Ag7C32AsN24 [Cm] (no spin) was studied in r2SCAN+D4, where its formation energy equals 0.53 eV/atom.

Sr5Bi2O2 [P4/mmm] was studied in r2SCAN+rVV10, where its formation energy equals -1.97 eV/atom.

cubic Laves phase HoPt2 was studied in OFR2, where its formation energy equals -1.16 eV/atom.

Within r2SCAN+D3(BJ), Al2S2Se [C2/m] is found to have a formation energy of -1.17 eV/atom.

Within PBEsol, Co9AlGa2 [Immm] is found to have a formation energy of -0.14 eV/atom.

RuRhFe2P4 [Pm] was studied in r2SCAN, where its formation energy equals -0.53 eV/atom.

Ca4ZnCd3Si4 [Imm2] was studied in PBEsol, where its formation energy equals -0.39 eV/atom.

A randomly mixed alloy of GdNi0.75Fe0.25O3 [Pnma] was studied in r2SCAN+U, where its formation energy equals -2.53 eV/atom.

Mg2VPt9 [P4/mmm] was studied in r2SCAN, where its formation energy equals -0.62 eV/atom.

C5H10ClN3 [P21/c] was studied in r2SCAN+rVV10, where its formation energy equals -0.25 eV/atom.

NiCu3Al8 [Pm-3m] was studied in r2SCAN, where its formation energy equals -0.28 eV/atom.

HfNbRh6 [P4/mmm] was studied in r2SCAN, where its formation energy equals -0.69 eV/atom.